Computed values

TlTaS2 (P6_3/mmc, no. 194)
functional: DFT-r2SCAN
least plasma energy over polarisations: 2.80 eV
share of sunlight that a flat surface absorbs: 56 %
transmittance of daylight through a film 200 nm thick: 1 %

KIr2Ge2 (I4/mmm, no. 139), wavelength: 633, thickness: 10
functional: DFT-r2SCAN
least plasma energy over polarisations: 3.66 eV
ratio of the second-greatest to the greatest of the three principal plasma energies: 0.78
reflectance at 633 nm: 41 %
plasmonic quality −ε1/ε2 at 633 nm: 0.00
lightness L*: 70
redness a*: 1

CaNiZnSi (Cmcm), wavelength: 633, thickness: 10
functional: DFT-PBEsol
least plasma energy over polarisations: 5.18 eV
ratio of the second-greatest to the greatest of the three principal plasma energies: 0.96
reflectance at 633 nm: 64 %
plasmonic quality −ε1/ε2 at 633 nm: 0.68
lightness L*: 82
redness a*: -2

K8OF3 (R-3m, no. 166)
functional: r²SCAN+rVV10
least plasma energy over polarisations: 0.39 eV
share of sunlight that a flat surface absorbs: 51 %
plasmonic quality −ε1/ε2 at 633 nm: 0.00
reflectance at 633 nm: 56 %

CaZnGa (Imm2), wavelength: 633, thickness: 10
functional: DFT-PBEsol
least plasma energy over polarisations: 3.71 eV
reflectance at 633 nm: 66 %
plasmonic quality −ε1/ε2 at 633 nm: 0.40
lightness L*: 83
redness a*: 1
yellowness b*: 6

TiCrRe2 (Fm-3m, no. 225), wavelength: 633, thickness: 10
functional: DFT-PBE
least plasma energy over polarisations: 3.91 eV
reflectance at 633 nm: 64 %
plasmonic quality −ε1/ε2 at 633 nm: 0.10
lightness L*: 83
redness a*: 1
yellowness b*: 3